Computed values

Formula & Symmetry & Method & Result \\
\hline
Ta₂BaF₆ & P3̄1m & r²SCAN & cell volume V 134.3 Å³; number of formula units Z 1 \\
LuPb2AsO6 & P4/mmm & MACE-MPA-0 (machine-learned potential) & cell volume V 138.0 Å³; number of formula units Z 1 \\
RuTiHf₂ & P4/mmm & OFR2 & cell volume V 71.74 Å³; number of formula units Z 1 \\
AlGa₂InS₆ & C2/c & r²SCAN & cell volume V 815.6 Å³; number of formula units Z 4 \\
AlRh₅CoMo & Pmmm & PET-OMat-S (machine-learned potential) & cell volume V (8 atoms) 109.7 Å³; volume per atom 13.71 Å³ \\
TlLiO₂ & I4₁/amd & vdW-DF-cx & cell volume V 192.2 Å³; number of atoms in the cell 16; volume per atom 12.01 Å³ \\
Cd₃SSe₂ & P3m1 & PBEsol & cell volume V (Z = 2) 324.8 Å³; volume per atom 27.06 Å³ \\
FeScGe & P6̄2m & PBEsol & cell volume V (9 atoms) 133.4 Å³ \\